First-principles data

Tl2CuICl3 [Immm, no. 71] by r2SCAN+rVV10 -> modulus of the Cu atomic spin moment with SO coupling 0.46 μB
SrY3Si4 [Cm] by DFT (LDA) -> formation energy from the elements -0.77 eV/atom
As2SeS2 [R-3m, no. 166] by r2SCAN+rVV10 shifted to the HSE06 gap -> refractive index in the long-wavelength limit 4.78, ε∞ 22.8, 589 nm refractive index 6.01, static electronic birefringence 0.524, refractive-index anisotropy at 589 nm 0.633, direct absorption edge (α = 1 μm⁻¹) 1.35 eV [lab value: As2SeS2 (amorphous): refractive index 2.55 (at 1550 nm)]
Ba-Mg-Ag-Au compound BaMg4Ag2Au [R-3m, no. 166] by DFT (r2SCAN) -> μ_0M_s 0.025 T, spin polarization ratio at the Fermi level 11 %
amorphous Y0.44Si0.36Al0.14Ti0.06O1.33N0.253 by DFT (r2SCAN) (remark: a learned potential made the glass) -> per-atom formation energy -3.037 eV/atom
Ba4Pd3NbO12 (barium palladium niobium oxide) [R-3m, no. 166] by DFT (r2SCAN) -> μ_0M_s 0.041 T, spin polarization ratio at the Fermi level 100 %
niobium(IV) selenide (NbSe2) [P63/mmc, no. 194], lithium dopant on a niobium site (site 1 of 2), 1 out of 12 by optPBE-vdW -> density of states within about 0.4 eV of the Fermi energy 0.645 states/eV per atom
Ag2Cd3P10 [R3m], As on P's site, site 9b at 0.18 0.82 0.24, in the growth that favours it most by r2SCAN with HSE06 band edges -> formation energy at the VBM for charge state +2 0.91 eV, formation energy at the VBM for charge state 0 0.09 eV